Simulation summary

formula; symmetry; method; result
LiN3; R-3m; PET-OMAD-S (machine-learned potential); "volume of the unit cell (hexagonal axes, 12 atoms) 129.8 Å³; volume per atom 10.82 Å³"
Pb₂Ag₃Y₃Si; P6̄2m; PET-MAD-S 1.6 (machine-learned potential); "volume of the unit cell 207.2 Å³; number of atoms in the cell 9"
Ge3ZnO4; Cmmm; MACE-MPA-0 (machine-learned potential); volume of the unit cell (16 atoms) 205.8 Å³
TaSi₇C₈; P3m1; DFT-PBE; "volume of the unit cell (16 atoms) 175.6 Å³; volume per atom 10.97 Å³"